First-principles data

HSE06+D3 gives rhombohedral ZnIn2S4 (R3m, #160) a total spin moment of 0.00 μB/formula unit. r2SCAN+rVV10 predicts that G-phase Ti6Ni16Si7 has a magnetic moment per formula unit of 0.00 μB. DFT (r2SCAN) predicts that hexagonal Zr3AsSe2 (P-6m2, #187) (remark: the magnetic order is undecided) has a magnetic moment of 0.73 μB per formula unit. PW91 predicts that Fe3Co4Pt (Cmmm) (remark: another spin order may be lower) has a total spin moment per formula unit of 15.10 μB. r2SCAN+rVV10 predicts that hexagonal SrCd2As2 (P63/mmc, #194) has a net magnetic moment of 0.00 μB/formula unit. r2SCAN+rVV10 predicts that orthorhombic HfFeP (Pnma, #62) has a magnetic moment per formula unit of 0.00 μB. DFT (r2SCAN) predicts that BaCeO3 (Pnma) has a magnetic moment of 0.00 μB/formula unit. rev-vdW-DF2 gives triclinic TlHg2AuO4 (P-1, #2) a total spin moment of 0.00 μB per formula unit. DFT (r2SCAN) gives cubic ZrNbOs2 (Fm-3m, #225) a M_tot of 0.00 μB per formula unit. RPBE gives TiAlGa2O6 (R3) (remark: another spin order may be lower) a magnetic moment of 0.99 μB per formula unit. DFT (r2SCAN) gives Pd8Zr33N30 (R32) a total spin moment of 0.00 μB per formula unit. DFT (LDA) gives CaMn2Sn2 (I4/mmm) a total magnetic moment of 0.00 μB/formula unit. r2SCAN+rVV10 gives monoclinic Ga2SnO3 (Pm, #6) a net magnetic moment of 0.00 μB/formula unit. r2SCAN+U gives cubic ZnMnFe4O8 (F-43m, #216) a magnetic moment per formula unit of 15.00 μB. DFT (r2SCAN) predicts that hexagonal KZnSb (P-6m2, #187) has a net magnetic moment of 0.00 μB/formula unit. r2SCAN+rVV10 predicts that trigonal GaGe2SbTe6 (P312, #149) has a total magnetic moment of 0.00 μB per formula unit. DFT (r2SCAN) predicts that Fe5Pt4 (C2/m) has a total spin moment per formula unit of 16.53 μB. vdW-DF3-opt2 gives rhombohedral Sr3CdCl8 (R-3m, #166) a magnetic moment per formula unit of 0.00 μB. DFT (r2SCAN) predicts that monoclinic KScBr4 (P21/c, #14) has a magnetic moment of 0.00 μB/formula unit. DFT (LDA) predicts that trigonal Na3CrF6 (P-31c, #163) has a net magnetic moment of 3.0 μB per formula unit. HSEsol gives orthorhombic Cd2ZnSe2S (Cmc21, #36) a magnetic moment of 0.00 μB per formula unit. r2SCAN+D3(BJ) gives tetragonal IrIn2O6 (P42/mnm, #136) (remark: other calculations of this phase find no net moment) a magnetic moment of 1.07 μB per formula unit. DFT (r2SCAN) gives hexagonal Pr22ThOs7Tl4 (P63mc, #186) (remark: 4f moments left out) a total magnetic moment of 0.00 μB per formula unit. DFT (r2SCAN) gives Ir3Ga3Ge4 (Im-3m) a total spin moment of 0.00 μB/formula unit. DFT (r2SCAN) gives cubic InRh5S8 (F-43m, #216) a total spin moment per formula unit of 2.00 μB. BEEF-vdW predicts that tetragonal TiAgCu (I4mm, #107) (remark: another spin order may be lower) has a total magnetic moment of 0.53 μB per formula unit. DFT-PBEsol gives orthorhombic Fe2PtPd (Cmmm, #65) a total magnetic moment per formula unit of 6.46 μB. hybrid DFT (HSE06) gives Hf4CrN5 (I4/m) (remark: another spin order may be lower) a total magnetization per formula unit of 3.34 Bohr magnetons. DFT (r2SCAN) predicts that rhombohedral Ho6NpO12 (R-3, #148) (remark: 4f moments left out; the magnetic order is undecided) has a total magnetic moment of 1.00 μB/formula unit. DFT (r2SCAN) predicts that Hf3Cu4 (I4/mmm) (remark: the magnetic order is undecided) has a total magnetic moment per formula unit of 0.29 μB. DFT (r2SCAN) gives trigonal AuMoN (P-31m, #162) a total magnetic moment per formula unit of 0.00 μB. BEEF-vdW gives rhombohedral Co2Ru2Ni3 (R3m, #160) (remark: another spin order may be lower) a net moment of 4.55 μB/formula unit.